Computed values

When orthorhombic Ti2CuB3 in Cmcm, #63 is calculated with a learned potential, quasi-harmonic to first order, on a structure that the potential relaxed and DFT didn't, the αc (300 K, MLIP) is 4.7 ppm/K.

We ran a learned potential, quasi-harmonic to first order, on a structure that the potential relaxed and DFT didn't on orthorhombic Ir4ZnAl3 in Pmmm, #47 and found that its αc (300 K, MLIP) is 7.5 ppm/K.